With r²SCAN+D3(BJ), we obtain for a two-dimensional (2D) nanosheet of NbAsSe5 (P21/m) (1 layer) an average nearest-neighbor distance of 2.498 Å, a thickness between the outermost atoms of 7.597 Å, a unit-cell parameter a of 3.584 Å and a length of lattice vector b of 10.76 Å.
With r²SCAN+rVV10, we obtain for ZrNbGaC (P3m1) (P3m1 order with 33% unlike pairs) a volume of 15.5 Å³ per atom.